Calculated properties

Task: estimate the diffusion Monte Carlo on cohesion (with LDA's fixed nodes, against r2SCAN+rVV10) result for orthorhombic NaSbTeSe (P2_12_12_1).
Answer: correction by diffusion Monte Carlo to the cohesive energy -0.18 eV per atom

Task: estimate the diffusion Monte Carlo on cohesion (with LDA's fixed nodes, against r2SCAN+rVV10) result for tetragonal KNa2BP2 (I4/mmm).
Answer: correction by diffusion Monte Carlo to the cohesive energy -0.11 eV per atom